Computed values

r2SCAN predicts that In₅Ag₄Au₃ (Cm, no. 8) has a conventional cell volume of 488.4 Å³ and a number of atoms in the cell of 24.
PET-OMAD-S (machine-learned potential) gives Sc₃LaGe₄Si₄ (C222, no. 21) a conventional cell volume of 457.3 Å³ and a number of atoms in the cell of 24.
r²SCAN+U gives CoCuF₃ (C2/m, no. 12) a conventional cell volume of 229.6 Å³ and a number of atoms in the cell of 20.
PBEsol gives Zn6SeTe5 (P3m1) a conventional cell volume of 324.3 Å³ and a number of formula units Z of 1.